Calculated properties

r²SCAN+rVV10 predicts that CsTiS2 (Ama2) has an E_hull of 87 meV atom⁻¹, an E_coh of 4.54 eV/atom and a density of 2.93 g cm⁻³.
r²SCAN+U predicts that Co1 Cs2 F6 Tl1 (Immm) has a nearest-neighbour bond length d(Co–F) of 1.92 Å, a nearest-neighbour bond length d(Tl–F) of 2.65 Å and a nearest-neighbour bond length d(Cs–F) of 3.24 Å.
HSE06 gives Au2 O3 Sn1 (P212121) a computed minimum direct energy gap of 1.02 eV.
r2SCAN predicts that Ag5 Ba2 Pt5 (Pmmm) has a N(E_F) including spin-orbit coupling of 0.32 per eV per atom.
r2SCAN gives Ba5 Sr4 (I4/mmm) a μ_0M_s of 0.015 T and a spin polarization at E_F of -1 %.
PBEsol+D3(BJ) gives ordered Sr0.25Ca0.75O (Pm-3m) a lowest zone-center optical phonon frequency (negative if imaginary) of 149.2 cm-1, a ⟨ε_∞⟩ of 3.882, an orientationally averaged refractive index in the long-wavelength limit of 1.970 and a birefringence Δn (n_e − n_o) of 0.000.
GW (G0W0 from r²SCAN) predicts that Ba2 Fe3 O8 (P-1) has a computed band gap of 1.95 eV.
r2SCAN gives Au1 Zn8 (I4/mmm) an imaginary part of the interband dielectric function at 3 eV of 8.2 and an imaginary part of the interband dielectric function at 5 eV of 2.5.
HISS predicts that Ba3AlO5 (I4/mcm) has a density of states within about 0.4 eV of the Fermi energy of 0.552 states/eV per atom.
r2SCAN predicts that Ga1 Rh2 Zr1 (Fm-3m) has an orbital-resolved DOS at E_F for Rh 4d (eV⁻¹ per Rh atom) of 0.94, an orbital-resolved DOS at E_F for Zr 4d (eV⁻¹ per Zr atom) of 0.47, an orbital-resolved DOS at E_F for Ga 4s (eV⁻¹ per Ga atom) of 0.022 and an orbital-resolved DOS at E_F for Ga 4p (eV⁻¹ per Ga atom) of 0.51.
r²SCAN+rVV10 predicts that Br8 K1 Pb2 Y1 (P2/m) has a V_zz(Y) of 1.66 ×10²¹ V/m² and an EFG asymmetry parameter η at the Y site of 0.33.
r²SCAN with spin–orbit coupling predicts that electrons in Ba1 F6 Ti1 (R-3m) (remark: The electrons are so heavy that they may hop rather than move in bands, which the calculation assumes) has a Seebeck coefficient at 900 K and a carrier concentration of 1e+18 cm⁻³ of -880 μV K⁻¹, a Seebeck coefficient at 900 K and a carrier concentration of 1e+19 cm⁻³ of -681 μV K⁻¹, a Seebeck coefficient at 900 K and a carrier concentration of 1e+20 cm⁻³ of -483 μV K⁻¹ and a Seebeck coefficient at 900 K and a carrier concentration of 1e+21 cm⁻³ of -283 μV K⁻¹.
r²SCAN+U gives Cr1 Ge1 O6 Rh1 (P42nm) a spin polarization of the current of 100 %.
r2SCAN predicts that ordered Ca2Mg0.5Zn0.5 (F-43m) (remark: metallic, and in good metals electrons carry most of the heat) has a bulk-to-shear modulus ratio of 2.00, a longitudinal sound velocity of 4.45 km s⁻¹, a S-wave velocity V_S of 2.44 km s⁻¹, an average acoustic velocity of 2.72 km s⁻¹, a Debye characteristic temperature of 251 K and a minimum lattice thermal conductivity of 0.50 W/(m K).
r²SCAN+rVV10 shifted to the HSE06 gap gives C9H4MnN2O4 (P21/c) a direct absorption onset at α = 1 μm⁻¹ of 3.93 eV, a computed optical absorption onset relative to E_g of 0.00 eV, a direct absorption onset at α = 10 μm⁻¹ of 5.13 eV, a direct absorption coefficient at 589 nm of 0.00 per μm and a η_max of an ideal 0.5 μm thick solar cell (direct transitions only) of 0.1 %.
DSH gives C8H4As2 (P21/c) a computed minimum direct energy gap of 3.073 eV.